First-principles data

With r2SCAN with HSE06 band edges, we obtain for a S monovacancy in Cu2ZnIn2S5 in Cm (2a site at x = 0.5, y = 0, z = 0.77, growth conditions giving the lowest defect formation energy) (remark: further charges may be stable) a formation energy (EF = Eg/2) of 1.35 eV.

With r2SCAN with HSE06 band edges, we obtain for a F dopant on a S site in BiIrS in P213 (growth conditions most conducive to defect formation) a formation energy (EF = Eg/2) of 2.12 eV.

With r2SCAN with HSE06 band edges, we obtain for a Pr monovacancy in NaPr(SeO4)2 in P-1 (chemical potentials set by the host's decomposition products) a formation energy (EF = Eg/2) of 2.76 eV.

With r2SCAN with HSE06 band edges, we obtain for a Pm dopant on a Sr site in Sr4Cu2O7 in P21/c (Wyckoff 4e, x = 0.29, y = 0.22, z = 0.21, equilibrated with the competing phases the compound would decompose into) (remark: further charges may be stable) a formation energy (EF = Eg/2) of -0.30 eV.

With r2SCAN with HSE06 band edges, we obtain for S on O's site in rutile HfO2 in P42/mnm (in the growth that favours it most) (remark: further charges may be stable) a formation energy (EF = Eg/2) of 2.00 eV.

With r2SCAN+rVV10 with HSE06 band edges, we obtain for a P dopant on a S site in titanium trisulfide (TiS3) in P21/m (2e site at (0.03, 0.25, 0.82), most favorable growth conditions for the defect) a formation energy (EF = Eg/2) of 2.05 eV.

Calculations on an O monovacancy in triclinic CaSi2O5 (2i site at (0.07, 0.2, 0.39), under the growth conditions most favorable for the defect) with r2SCAN with HSE06 band edges yield a formation energy (EF = Eg/2) of 1.23 eV.

With r2SCAN+rVV10 with HSE06 band edges, we obtain for interstitial Te in CdZn3Te4 in P-43m (in the growth that favours it most) a formation energy (EF = Eg/2) of 2.32 eV.

With r2SCAN with HSE06 band edges, we obtain for a Sn dopant on an As site in CaGa2As2 in R-3m (growth conditions most conducive to defect formation) a formation energy (EF = Eg/2) of 0.25 eV.

With r2SCAN with HSE06 band edges, we obtain for a Pm dopant on a Sr site in SrGa2Si2O8 feldspar (growth conditions most conducive to defect formation) a formation energy (EF = Eg/2) of -0.25 eV.

Calculations on interstitial O in Ba2ZnO3 in C2/c (in the growth that favours it most) with r2SCAN with HSE06 band edges (remark: further charges may be stable) yield a formation energy (EF = Eg/2) of 1.23 eV.

With r2SCAN with HSE06 band edges, we obtain for a Rb-on-Na antisite defect in RbNaZn2P2 in P-3m1 (growth conditions most conducive to defect formation) a formation energy (EF = Eg/2) of 0.80 eV.

Calculations on O vacancy in LaY7O12 in C2/c (site 8f at 0.13 0.36 0.03, in the growth that favours it most) with r2SCAN with HSE06 band edges yield a formation energy (EF = Eg/2) of -0.83 eV.

Calculations on K on Cs's site in Cs3ZnH5 in I4/mcm (site 8h at 0.18 0.68 0, in equilibrium with the phases into which the crystal would decompose) with r2SCAN with HSE06 band edges yield a formation energy (EF = Eg/2) of 0.19 eV.

With r2SCAN+rVV10 with HSE06 band edges, we obtain for an O dopant on an As site in SrCaMgSbAs in Cmc21 (growth conditions most conducive to defect formation) a formation energy (EF = Eg/2) of 2.48 eV.

Calculations on the Pt self-interstitial in Mg2Pt3O8 in C2/m (chemical potentials set by the host's decomposition products) with r2SCAN with HSE06 band edges (remark: further charges may be stable) yield a formation energy (EF = Eg/2) of 5.59 eV.

Calculations on a Mo dopant on an As site in barium hexafluoroarsenate (Ba(AsF6)2) in P1 (1a site at x = 0.49, y = 0.54, z = 0.26, growth conditions giving the lowest defect formation energy) with r2SCAN+rVV10 with HSE06 band edges yield a formation energy (EF = Eg/2) of 0.45 eV.

Calculations on a Mg dopant on a Ga site in La3GaO6 in Cmc21 (growth conditions most conducive to defect formation) with r2SCAN with HSE06 band edges yield a formation energy (EF = Eg/2) of -0.15 eV.

Calculations on a Dy dopant on a Mg site in MgGe2O5 in P-1 (growth conditions most conducive to defect formation) with r2SCAN with HSE06 band edges (remark: further charges may be stable) yield a formation energy (EF = Eg/2) of -0.16 eV.

With r2SCAN with HSE06 band edges, we obtain for an interstitial H atom in Ra2In2O5 in Ima2 (growth conditions most conducive to defect formation) a formation energy (EF = Eg/2) of -0.17 eV.

With r2SCAN+rVV10 with HSE06 band edges, we obtain for a Zr dopant on a La site in LaBi3Te6 in P21/m (growth conditions most conducive to defect formation) a formation energy (EF = Eg/2) of 0.91 eV.

With r2SCAN with HSE06 band edges, we obtain for a S-on-Se antisite defect in Mg5Se4S in Immm (lattice site 4j, frac. coords. 0.5 0 0.1, grown under conditions where the defect forms most readily) a formation energy (EF = Eg/2) of 0.04 eV.

Calculations on a Si dopant on an Al site in YAl3N4 in Cm (2a site at x = 0.24, y = 0, z = 0.89, growth conditions giving the lowest defect formation energy) with r2SCAN with HSE06 band edges yield a formation energy (EF = Eg/2) of -0.24 eV.

With r2SCAN with HSE06 band edges, we obtain for a Se-on-S antisite defect in Ag2Al2Se3S in C2 (growth conditions most conducive to defect formation) a formation energy (EF = Eg/2) of -0.03 eV.